With AM05, we obtain for cubic Cd3Cl2Te2 in I2_13 a computed lowest direct band-gap energy E_dir of 1.625 eV.

With r2SCAN, we obtain for tetragonal Ti8CoAu3 intermetallic in P4/mmm a maximum sphere-projected spin moment of 1.24 Bohr magnetons.